- Y2Pd2Pb in P4/mbm: DFT (r2SCAN) elastic tensor component C11 134 GPa, elastic tensor component C12 66.7 GPa, elastic tensor component C13 72.8 GPa, elastic tensor component C33 117 GPa, elastic tensor component C44 32.9 GPa, elastic tensor component C66 32.9 GPa
- BaSn2F6 (barium tin fluoride) in C2/c: DFT (r2SCAN) conduction-band density-of-states effective mass 3.3 m_0, N_C (300 K) 1.5e+20 cm^-3, energy difference between the first and second conduction bands 0.06 eV, hole effective mass 3.4 m_0, DOS effective mass m*_DOS (holes) 5.5 m_0, valence-band effective DOS at room temperature 3.2e+20 cm^-3
- cubic Nb3Al2C(100)/tetragonal Zr9S2(001) junction: r2SCAN+rVV10 work of separation W_sep 4.27 J/m2, minimum interfacial distance 2.18 Å, work function of Nb3Al2C minus that of Zr9S2 0.457 eV
- Cs3K2AgBi2 in R-3m: r2SCAN+rVV10 theoretical minimum direct band gap 1.38 eV, theoretical E_gap with SO coupling 0.63 eV
- α-Mo3Bi2O12: DFT (r2SCAN) formation energy relative to the convex hull 0.0 meV per atom, cohesive energy 5.18 eV/atom, volumetric mass density 6.21 g/cm^3, spin-orbit-corrected formation energy per atom -1.848 eV/atom; vs experiment: density 6.26 g/cm³ (single crystal)
- RhLaCN in P4/nmm: DFT (r2SCAN) ħω_p (intraband, unscreened) 4.29 eV, energy of the lowest plasmon mode 13.54 eV, absorptance averaged over the solar spectrum in the opaque limit 57 %, daylight transmittance of a 10 nm film 43 %, bandwidth of hyperbolic dispersion 0.00 eV, average interband ε₂ between 800 and 2500 nm 11
- LaCoHf2N4 (lanthanum cobalt hafnium nitride) in Cmcm: DFT (r2SCAN) minimum Co–N interatomic distance 1.95 Å, minimum Hf–N interatomic distance 2.12 Å, minimum La–N interatomic distance 2.46 Å
- intermetallic Ag4AuZn8 in Pmm2: DFT (r2SCAN) CIE L* 89, a* value -1, b* (CIELAB color) -1, C*_ab 2
- intermetallic MgZr4Rh in P4/mmm: DFT (r2SCAN) average Mg Bader charge 0.95 e, average Zr Bader charge 0.20 e, average Rh Bader charge -1.75 e
- ZnWO4 (zinc tungsten oxide) in P2/c, temperature: 300, mass of: W, mass: 65.4: Boltzmann equation in r2SCAN, with W's mass set to 65.4 directionally averaged κ_L at room temperature from the r2SCAN phonon BTE with one element's mass altered 4.66 W/mK, largest eigenvalue of κ_lat (r2SCAN, phonon BTE, T = 300 K, one element's mass altered) 6.80 W/mK, lattice thermal conductivity along the least conductive direction at room temperature (BTE, r2SCAN, one element's atomic mass modified) 2.84 W/mK, κ_lat anisotropy ratio (max/min) at room temperature from the r2SCAN phonon BTE with mass substitution on a single element 2.39, mean phonon thermal conductivity of the isotopically pure crystal at room temperature from the Boltzmann transport equation in r2SCAN, with the mass of one element altered 4.70 W/mK, r²SCAN BTE mode-averaged phonon linewidth normalized by frequency at room temperature with mass substitution on one element 2.54 %
- RaYCuSe3 in Cmcm: r2SCAN+rVV10 a-axis electron effective mass 0.34 m_0, electron mass parallel to the b-axis 0.71 m_0, c-axis electron effective mass 0.87 m_0
- Al2SbP in I-42d: AMSET without the carriers' screening of phonons (r2SCAN's bands fitted to HSE06's, with spin-orbit coupling) Fröhlich scattering fraction for holes in the impurity-free crystal at 600 K 86 %, AMSET p-type PF_best/PF_worst at 600 K and the optimal doping for the best axis 1.2, doping-optimised p-type AMSET power factor along the most favourable axis at 600 K 35.7 μW/(cm K²), electrical conductivity σ computed with AMSET for 10¹⁹ cm⁻³ hole doping at 600 K 50 S/cm, μ_h (p = 10¹⁹ cm⁻³, 600 K, AMSET) 31 cm²/(V s)
- C12H8F3N3O in P-1: r2SCAN+rVV10 formation energy relative to the convex hull 296 meV per atom, cohesive energy 5.18 eV/atom, volumetric mass density 1.69 g/cm^3
- intermetallic In4Ga2Bi in Cmmm: DFT (r2SCAN) abs. cross section per particle volume (small sphere in water, 400–700 nm) 5.5 μm²/μm³, abs. cross section per particle volume (small sphere in water, 700–1350 nm) 2.0 μm²/μm³
- Ca3Co5Al2Si5 (calcium cobalt aluminum silicide) in Pmm2: DFT (r2SCAN) formation energy -0.45 eV/atom
- Hf2ZrN (hafnium zirconium nitride) in Cmmm: HISS theoretical band gap E_g 0.00 eV
- intermetallic Y4CoCu3 in Pmm2: DFT (r2SCAN) net spin moment 0.07 Bohr magnetons per atom
- Cs2KInBr6 (cesium potassium indium bromide) in P21/c: r2SCAN+rVV10 first-order pressure coefficient of the electronic gap 136 meV/GPa, theoretical volumetric deformation potential of the energy gap -2.43 eV, theoretical a_V (lowest direct gap) -2.47 eV, modulus of hydrostatic compression 17.9 GPa
- SrCu2CdF8 in I-4: DFT (r2SCAN) valence-band effective DOS at room temperature 2.3e+21 cm^-3, energy offset ΔE to the next same-spin valence band 0.00 eV, energy separation between the spin-up and spin-down valence-band maxima 0.28 eV
- NaMnVSe3 (sodium manganese vanadium selenide) in P21/m: DFT (r2SCAN) minimum Mn–Se interatomic distance 2.42 Å, minimum V–Se interatomic distance 2.43 Å, minimum Na–Se interatomic distance 3.05 Å
- C15H6BrF4N in P-1: r2SCAN+rVV10 formation energy -0.21 eV/atom
- intermetallic CaNiRh2Ga4 in R-3m: DFT (r2SCAN) N_3d(E_F) of Ca in states/(eV·Ca atom) 0.37, N_3d(E_F) of Ni in states/(eV·Ni atom) 0.62, N_4d(E_F) of Rh in states/(eV·Rh atom) 0.63, N_4s(E_F) of Ga in states/(eV·Ga atom) 0.051, N_4p(E_F) of Ga in states/(eV·Ga atom) 0.32
- Co8N (cobalt nitride) in Fm-3m, substitutional P impurity at the N site (P_N), 1 in every 4 substituted: r2SCAN+rVV10 (remark: doubtful: it includes the strain energy of another functional's geometry) energy of substitution 1.52 eV
- SnSrSiO5 in C2/c, evaluated at temperature T = 600 K: DFT (r2SCAN) phonon thermal conductivity 1.7 W/mK, lattice thermal conductivity without isotope scattering 1.7 W/mK, lattice thermal conductivity at a grain size of 100 nm 1.5 W/mK, lattice thermal diffusivity 0.57 mm²/s, heat capacity at constant volume (C_v) 2.88 MJ/(m³ K), C_v-weighted anharmonic phonon linewidth as % of frequency 6.5
- scheelite-type SrMoO4 in I41/a, +4.5% biaxial strain in the (100) plane: HSE06+BSE lowest direct exciton binding energy 1.840 eV, spectral position of the lowest-energy bright exciton 3.733 eV, refractive index n at 589 nm with electron-hole interaction 1.998; vs experiment: unstrained SrMoO4 (I41/a): refractive index 1.91 (at 589 nm)
- Ag2BaGeS4 in I-42m: GW (G₀W₀@r2SCAN) Z_VBM 0.77, Z(CBM) 0.80
- In3P2As in I-4m2: MN15-L harmonic average of the effective mass of holes over crystal directions 0.155 m_0
- intermetallic ScHfRhGa in P4mm: DFT (r2SCAN) magnitude of C_Q(Hf) 333 MHz, highest ν_NQR(Hf) 71.3 MHz, main component V_zz of the EFG tensor at Rh -3.80 ×10²¹ V/m², EFG asymmetry parameter η at the Rh site 0.00, main component V_zz of the EFG tensor at Ga -0.17 ×10²¹ V/m², EFG asymmetry parameter η at the Ga site 0.00
- Li8N2Se in I41md, substitutional Fe impurity at the Li site (Fe_Li), Wyck. 4a, frac. coords. 0 0 0.42: r2SCAN with HSE06 band edges luminescence band width at room temperature for capture of a hole by the defect with charge 0 0.48 eV
- Hf3CoGe2 (hafnium cobalt germanide) in Pnma, (100) face, slab thickness = 15.8 Å: DFT (r2SCAN) workfunction 4.23 eV
- α-Ti3AlC2(0001)/tetragonal Sr2TiO4(001) junction: r2SCAN+rVV10 minimum interfacial distance 2.04 Å, interfacial dipole 3.79 eV
- intermetallic Sr2ZrPt4Sn3 in P-4m2: DFT (r2SCAN) ω_p 3.14 eV, square root of the mean-square Fermi velocity 3.97 ×10⁵ m/s, ρλ 21.8 ×10⁻¹⁶ Ω m², minimum plasma frequency 1.49 eV, maximum plasma frequency 3.69 eV, ρ_0λ along the best axis 16.2 ×10⁻¹⁶ Ω m²